Computed values

AgGeS2 [Pmn21] | r2SCAN | bulk modulus K 48 GPa